r²SCAN+rVV10 gives orthorhombic ScSbS3 (space group Pnma) a unit-cell volume of 430.0 Å³ and a number of formula units Z of 4.
optPBE-vdW predicts that BaGd2O3 (space group C2/m) has a unit cell volume (Z = 2) of 201.3 Å³.
r2SCAN meta-GGA gives rhombohedral MoHf6N7 (space group R-3) a unit cell volume (hexagonal axes) of 479.2 Å³ and a number of formula units Z of 3.
HSE06 hybrid DFT gives orthorhombic Ga3Cu3Ti2Hf (space group Amm2) a volume of the unit cell of 271.2 Å³, a number of atoms in the cell of 18 and a volume per atom of 15.07 Å³.
PET-OMat-S (machine-learned potential) predicts that V9TiRe2 (space group Cmmm) has a volume of the conventional unit cell (24 atoms) of 331.9 Å³.
rev-vdW-DF2 gives stishovite (silica) a volume of the unit cell of 48.00 Å³ and a number of atoms in the cell of 6.
PET-OMat-S (machine-learned potential) predicts that rhombohedral PtCuF6 (space group R-3) has a unit cell volume (hexagonal axes, Z = 3) of 307.2 Å³ and a volume per atom of 12.80 Å³.
DFT-LDA gives tetragonal K2Fr2OBr2 (space group I4/mmm) a unit cell volume (14 atoms) of 465.5 Å³.
rVV10 gives trigonal B2NP (space group P-3m1) a cell volume V (Z = 2) of 87.78 Å³.
DFT (PBEsol) predicts that MnAl12 (space group Im-3) has a volume of the unit cell (26 atoms) of 410.2 Å³.
DFT-LDA gives cubic Zn2SiSe4 (space group Fd-3m) a cell volume of 1133 Å³ and a number of formula units Z of 8.
PET-OMAD-S (machine-learned potential) gives In5Ga3Te8 (space group C2) a unit-cell volume (32 atoms) of 941.1 Å³.
r²SCAN+rVV10 predicts that tetragonal Ba4Sb2O (space group I4mm) has a volume of the unit cell (14 atoms) of 504.3 Å³.
PET-OMat-S (machine-learned potential) gives WNb (space group Pm-3m) a unit-cell volume (Z = 1) of 34.24 Å³.
MACE-MPA-0 (machine-learned potential) predicts that Sr2Cu2CdO2Se2 (space group I4/mmm) has a volume of the conventional unit cell of 335.6 Å³, a number of formula units Z of 2 and a volume per atom of 18.65 Å³.
r2SCAN meta-GGA gives cubic PtTi6Te (space group Pm-3) a volume of the conventional unit cell (Z = 1) of 132.8 Å³.